DFT results

compound  symmetry  theory  result
C18H14N8  P-1  r2SCAN+rVV10  electron mass (at 5° from a) 1.8 m_e; electron mass (at 5° from b) 13 m_e
Sr(N3)Br  P2_1/m, #11  r2SCAN  electron mass (at 5° from a) 0.75 m_e; electron mass (along b) 1.3 m_e; electron mass (at 5° from the normal to the ab plane) 2.0 m_e
RbAsSe3  P2_1, #4  r2SCAN+rVV10  electron mass (at 19° from the normal to the bc plane) 0.36 m_e; electron mass (along b) 0.45 m_e; electron mass (at 19° from c) 1.1 m_e
bismuth dioxide  Pnna, #52  r2SCAN  electron mass (along a) 0.54 m_e; electron mass (along c) 1.9 m_e; electron mass (along b) 2.5 m_e
Rb3CoRh2S6  C2/m, #12  r2SCAN  electron mass (at 2° from a) 0.46 m_e; electron mass (along b) 0.49 m_e; electron mass (at 2° from the normal to the ab plane) 0.94 m_e
Nd2TeO6  P2_12_12_1, #19  r2SCAN  electron mass (along a) 0.57 m_e; electron mass (along b) 0.64 m_e; electron mass (along c) 0.66 m_e
Eu2O2(CO3)  Cmcm, #63  r2SCAN  electron mass (along c) 8.3 m_e; electron mass (along b) 10 m_e; electron mass (along a) 15 m_e
Fe7Sb10O18Cl8  P-1  r2SCAN+U+rVV10  electron mass (at 7° from c) 0.79 m_e; electron mass (at 18° from the normal to the bc plane) 3.8 m_e; electron mass (at 3° from the normal to the ac plane) 14 m_e
LaAlGeO5  C2/c  r2SCAN  electron mass (at 11° from the normal to the ab plane) 0.43 m_e; electron mass (along b) 0.44 m_e; electron mass (at 11° from a) 0.47 m_e
C15H9ClO  P2_1, #4  r2SCAN+rVV10  electron mass (along a) 2.5 m_e; electron mass (along b) 14 m_e
CsUVCl6  P312, #149  r2SCAN+U+rVV10  electron mass (in the ab plane) 8.5 m_e
NiU2O6  P321, #150  r2SCAN+U  electron mass (in the ab plane) 22 m_e; electron mass (along c) 11 m_e